First-principles data

1. Ac3In (Pm-3m), wavelength: 532, thickness: 10: PBEsol, from the optical spectrum Drude plasma frequency 4.26 eV